First-principles data

crystal, symmetry, system, method, k_L (no isotope scattering) [W m⁻¹ K⁻¹], C_V [MJ/(m³ K)], heat-capacity-weighted mean anharmonic linewidth relative to frequency (%), 100 × F_cubic/F_harmonic at classical thermal displacements
LaCu7O12, Im-3, at 300 K, DFT-r2SCAN, 19, 3.27, 0.88, 14